DFT results

crystal	symmetry	method	magnetic moment [μB per atom]
TiCaO<sub>3</sub>	R-3, no. 148	r²SCAN	0.00